Computed values

With a dielectric-dependent hybrid + spin-orbit coupling, we obtain for the interface of β-Al$_{0.5}$Ga$_{1.5}$O$_{3}$ with β-Al$_{1.25}$In$_{0.5}$Ga$_{0.25}$O$_{3}$, (010) orientation, at the in-plane lattice constant of β-Ga$_{2}$O$_{3}$ an electron barrier from the first layer into the second of -0.063 eV, a calculated first layer's gap of 5.440 eV and a calculated second layer's gap of 5.590 eV.
Calculations on rhombohedral Mg$_{4}$VO$_{5}$ in R$\bar{3}$m with r2SCAN+rVV10 yield a largest atomic moment of 2.08 μB, a magnetisation of 0.00 T and a lead of parallel spins over the best other order of -382 meV per magnetic atom.
With HSE06 hybrid DFT, we obtain for orthorhombic indium monoselenide in Pnnm a calculated least direct gap of 1.86 eV and a calculated band gap with spin-orbit coupling of 1.17 eV. When InSe (layered) is measured, the smallest direct gap is 1.42 eV (optical). When InSe (ε and β) is measured, the band gap is 1.25 eV (298 K, direct, approximate).
With r2SCAN+U, we obtain for K3Ca2UO6 in C2/m (at 600 K) a lattice thermal conductivity within one 100 nm grain (a) of 2.1 W/(m K), a lattice thermal conductivity within one 100 nm grain (b) of 2.0 W/(m K) and a lattice thermal conductivity within one 100 nm grain (c) of 1.6 W/(m K).
Calculations on monoclinic YIn$_{3}$Br$_{6}$ in P2$_{1}$/c with r2SCAN+rVV10 yield a hole mass (at 2° from a) of 1.5 m_e, a hole mass (along b) of 1.7 m_e and a hole mass (at 2° from the normal to the ab plane) of 3.3 m_e.
With r2SCAN meta-GGA, we obtain for monoclinic EuInGe$_{2}$O$_{7}$ in C2 a magnetic moment of 0.55 μB/atom.
With r2SCAN meta-GGA, we obtain for monoclinic Cu$_{3}$SnSe$_{2}$S$_{2}$ in C2 a band centre from the Fermi level (filled shells, Se 4p) of -3.42 eV, an electrons per atom (filled shells, S 3p) of 4.8 and a band centre from the Fermi level (filled shells, S 3p) of -3.99 eV.
With r2SCAN meta-GGA, we obtain for CuTa2Te4 in Pm a states at the Fermi level of 0.42 per eV per atom.